Calculated properties

La8Ag2Al [C2/m] by r²SCAN => compression modulus 38 GPa
amorphous 43.9Ta2O5-40.3TiO2-15.8HfO2 (mol%) by r2SCAN+rVV10 (remark: a learned potential made the glass; this method failed its lab check; its conductivities tend to be low) => diffuson thermal conductivity (Allen-Feldman) at 300 K 0.725 W/(m·K), heat diffusivity at 300 K 0.314 mm²/s
Y2Pt7Al12 [P-6] by r²SCAN => D(EF) with spin-orbit interaction 0.21 per eV per atom, spin-orbit-corrected cohesive energy E_coh 5.21 eV per atom
C15H8ClFO2 [P-1] by r2SCAN+rVV10 => energy above the hull (EAH) 265 meV per atom, cohesive energy Ec 5.46 eV per atom, ρ 1.62 g/cm^3